crystal, symmetry, method, remark, result
orthorhombic FrTlInCl3, "Cmmm, #65", DFT-PBEsol, -, cell volume (Z = 4) 859.8 Å³
monoclinic KAgAlF6, "C2, #5", SevenNet-l3i5 (machine-learned potential), doubtful, cell volume V (18 atoms) 300.3 Å³
RhOF, Pmmn, r²SCAN+D4, -, unit-cell volume (6 atoms) 68.82 Å³
hexagonal BiSc4Te3, "P6_3/mmc, #194", r²SCAN+rVV10, -, cell volume 412.0 Å³; number of formula units Z 2
Be15Sn2Ge15N32, P1, r²SCANh, -, unit cell volume (Z = 1) 608.6 Å³
CuPt-ordered InGaAs2, "R3m, #160", DFT-PBEsol, -, volume of the unit cell (hexagonal axes) 311.7 Å³; number of formula units Z 3; volume per atom 25.98 Å³
monoclinic GdNbO4, "C2/c, #15", DFT-r2SCAN, -, unit cell volume 304.8 Å³; number of formula units Z 4
cubic Ti3AlB, "Pm-3m, #221", MS2, -, unit cell volume (5 atoms) 77.02 Å³; volume per atom 15.40 Å³
L10 PdAu, P4/mmm, rVV10, -, cell volume (Z = 1) 34.28 Å³
tetragonal ErCoC, "P4_2/mmc, #131", DFT-r2SCAN, -, unit cell volume (6 atoms) 88.50 Å³; volume per atom 14.75 Å³
tetragonal FePt2Ni, "P4/mmm, #123", OFR2, -, cell volume V 53.08 Å³; number of atoms in the cell 4
monoclinic GaAlO3, -, PET-OMAD-S (machine-learned potential), -, unit-cell volume 201.8 Å³; number of formula units Z 4
monoclinic ordered Zr0.5Ti0.5Ge0.5Si1.5, "C2, #5", PET-MAD-S 1.6 (machine-learned potential), -, cell volume (12 atoms) 189.6 Å³
tetragonal Cs6KNaS4, "I-42m, #121", PET-MAD-S 1.6 (machine-learned potential), -, volume of the conventional unit cell 1000 Å³; number of formula units Z 2
tetragonal TaRu3Ge2, "P4/mmm, #123", DFT-HSE06, -, unit-cell volume 84.73 Å³; number of atoms in the cell 6
hexagonal Ba2AgCuP2, "P-6m2, #187", PET-OMat-S (machine-learned potential), -, unit-cell volume (Z = 1) 151.9 Å³
trigonal Sb2O3, "P-3m1, #164", revTPSS, -, volume of the conventional unit cell 69.42 Å³; number of atoms in the cell 5
orthorhombic Fr4BiAsP4, "Fmm2, #42", PET-MAD-S 1.6 (machine-learned potential), -, volume of the unit cell (40 atoms) 1639 Å³
Sc3Co2NiC3, Ama2, DFT-r2SCAN, -, unit cell volume 468.0 Å³; number of atoms in the cell 36
Ge2S2SeTe, P3m1, r²SCAN+rVV10, -, unit cell volume 134.5 Å³; number of formula units Z 1; volume per atom 22.41 Å³
triclinic La17FeSn6O36, "P1, #1", DFT-r2SCAN, -, unit cell volume 1035 Å³; number of formula units Z 1
tetragonal TiTaAg2, "P4/mmm, #123", DFT-PBE, -, unit cell volume 69.60 Å³; number of atoms in the cell 4
double perovskite Cs2AgInBr6, -, WC, -, unit-cell volume 1316 Å³; number of atoms in the cell 40; volume per atom 32.89 Å³
orthorhombic YFeCo, "Imma, #74", DFT-r2SCAN, -, cell volume V 193.4 Å³; number of formula units Z 4